Simulation summary

Calculations on CaNiF6 [R-3] with r2SCAN+U yield a total magnetic moment of 0.00 μB per formula unit.